Formula, Space group, System, Functional, Remark, Result
C4H6N7NaO2, "P21/c, monoclinic", "V_H, reduced coordinates (0.49, 0.59, 0.25), position 4e", r²SCAN+rVV10 with HSE06 band edges, -, "ZPL position for hole capture by a center of charge 0 2.76 eV; lattice reorganization energy λ (h⁺ capture, initial q = 0) 2.08 eV; avg. phonon energy (h⁺ capture at q = 0) 99 meV; lower-bound estimate of the Huang–Rhys parameter S for hole trapping in charge state 0 21.0; ΔEb (classical, nonradiative hole capture, q = 0) 0.06 eV"
Pt6Zn8Al, R-3, -, DFT-r2SCAN, -, average Bader charge of Pt -1.12 e; average Bader charge of Zn 0.57 e; average Bader charge of Al 2.12 e
CaSnTe2, P4/mmm, -, DFT-r2SCAN, -, lowest zone-center optical phonon frequency (negative if imaginary) -40.41 1/cm
ordered RbI0.25Cl0.75, "I4/mmm, tetragonal", -, r²SCAN+rVV10, -, E_hull 39 meV per atom; cohesive energy per atom 3.19 eV atom⁻¹; ρ 3.06 g cm⁻³; E_form (SOC) -2.096 eV atom⁻¹
TiNbW4N6, Pmm2, "neutral Ti vacancy, 48-atom cell, from the pure elements", vdW-DF-cx, doubtful: it includes the strain energy of another functional's geometry, defect formation energy 2.5 eV
PaNF, "R-3m, rhombohedral", -, DFT-r2SCAN, -, E_hull 4 meV per atom; cohesive energy per atom 6.86 eV atom⁻¹; ρ 10.06 g cm⁻³; E_form (SOC) -2.857 eV atom⁻¹
InRuCo2C, "P4/mmm, tetragonal", -, DFT-r2SCAN, -, heat of formation 0.1 eV atom⁻¹
hexagonal MoN(10-10)/cubic MgAl2O4(100) junction, -, -, r²SCAN+rVV10, -, closest atomic contact across the interface 1.85 Å
Zn3Li2O4, "I-43m, cubic", -, DFT-r2SCAN, -, electron Fröhlich coupling constant α 1.41; large electron polaron binding energy 90.3 meV; Fröhlich polaron mass for electrons 0.424 m0; Fröhlich coupling constant for holes 3.26; Eb of the large hole polaron 215.6 meV; effective mass of the large hole polaron 4.161 m0
Hf4C2BiAs, "P-6m2, hexagonal", -, DFT-r2SCAN, -, optical absorption per unit volume of a small spherical particle in water between 400 and 700 nm 20 μm²/μm³; optical absorption per unit volume of a small spherical particle in water between 700 and 1350 nm 4.9 μm²/μm³
YBiSe3, R3m, -, r²SCAN shifted to the HSE06 gap+SOC, -, refractive index at 589 nm (E ⊥ c) 3.76; refractive index along the c axis at 589 nm 3.72
AlRb3O3, "C2/m, monoclinic", -, DFT-HSE06, -, calculated electronic band gap 4.3 eV
Bi2PtRh, "P-3m1, trigonal", -, DFT-r2SCAN, -, bandwidth of hyperbolic dispersion 0.00 eV; mean imaginary part of the interband dielectric function from 800 to 2500 nm 45
Si0.9375Ge0.03125Sn0.03125/Ge on Ge(110), -, -, HSE06+SOC, -, CBO (Ge relative to Si0.9375Ge0.03125Sn0.03125) 0.406 eV; VBO (Si0.9375Ge0.03125Sn0.03125 relative to Ge) -0.492 eV; calculated Eg(Si0.9375Ge0.03125Sn0.03125) 0.802 eV; calculated Eg(Ge) 0.716 eV
CrBrCl2, Cmcm, -, DFT-r2SCAN, -, magnetization M 0.0 Bohr magnetons per atom
Bi4SeS2, "R-3m, rhombohedral", -, r²SCAN+rVV10, -, absorptive part of the interband relative permittivity at 0.5 eV 28; absorptive part of the interband relative permittivity at 0.75 eV 24; absorptive part of the interband relative permittivity at 1 eV 20; absorptive part of the interband relative permittivity at 1.25 eV 17; absorptive part of the interband relative permittivity at 1.5 eV 15; absorptive part of the interband relative permittivity at 2 eV 13
TiAs2O6Br2, "P-3, trigonal", -, HSE06+D3(BJ), "doubtful: the cells may differ in a second way, such as a distortion that only some of them made, so their differences needn't come from the stated change", calculated electronic band gap 3.3 eV
SrSnV2O8, C2/c, at 600 K, DFT-r2SCAN, -, ω at 50% κph accumulation (100 nm grains) 70 1/cm; ω at 90% κph accumulation (100 nm grains) 754 1/cm
AgTl3Na2Cl6, "C2/m, monoclinic", -, r²SCAN+rVV10, -, V/N 26 Å³/atom
TaPd6Te, P4/mmm, "neutral C interstitial, 32-atom cell, from the pure elements", r²SCAN+SOC, doubtful: it includes the strain energy of another functional's geometry, defect formation energy 2.5 eV
Sn7TiO16, "Immm, orthorhombic", -, DFT-HSE06, -, calculated electronic band gap 3.4 eV
SrCa5Mn4Ga2O16, Pm, -, r²SCAN+U, -, C46 -0.2 GPa
"hexagonal Ti(0001)/cubic NaBr(100), lattice match 2", -, -, r²SCAN+rVV10 with HSE06 band edges, this method failed a lab check: a barrier's change between two metals on one substrate, n-type barrier height 0.583 eV; p-type barrier height 4.75 eV
CuAlHf2O6, R3, at 8 GPa, DFT-r2SCAN, without LO-TO splitting, highest optical phonon frequency at Γ 757 1/cm
Ga3PdSc3Ge2, "P-62m, hexagonal", -, DFT-r2SCAN, -, distance between the nearest gallium and germanium atoms 2.59 Å; distance between the nearest palladium and gallium atoms 2.59 Å; distance between the nearest scandium and palladium atoms 2.79 Å
Zn2Cu3O5, "P2/m, monoclinic", -, DFT-r2SCAN, -, heat of formation -1.1 eV atom⁻¹
amorphous Sb16Te43.7Se40.3, -, -, r²SCAN+D3, a learned potential made the glass, E_form -0.002 eV atom⁻¹
CuCs2H5, "I4mm, tetragonal", -, DFT-r2SCAN, -, calculated minimum direct band gap 1.49 eV
In7Sn3, C2/m, -, DFT-r2SCAN, -, electronic density of states at the Fermi level N(EF) 0.41 per eV per atom
Zn3Ir2La3, "Cmcm, orthorhombic", -, DFT-r2SCAN, -, Re(ε) at 633 nm 0.21; Im(ε) at 633 nm 20
Sc4Y5, "I4/mmm, tetragonal", -, DFT-r2SCAN, -, mean Bader basin volume V_Bader of Y 30.1 Å3; mean Bader basin volume V_Bader of Sc 26.1 Å3
BiSn5Mg6, "Immm, orthorhombic", -, DFT-r2SCAN, -, DOS at EF with SOC 0.41 per eV per atom